Calculated properties

At the r2SCAN level, W6AlSi (Pm-3) shows a shear modulus of 158 GPa, a Young's modulus of 400 GPa, a lateral contraction ratio ν of 0.26, a ρ of 15.9 g/cm^3, a bulk modulus of 283 GPa and an elastic anisotropy index Aᵁ of 0.29.